First-principles data

Calculations on FePtAs6 (space group C2/m) with PET-OMat-S (machine-learned potential) yield a unit cell volume of 608.6 Å³ and a number of atoms in the cell of 32.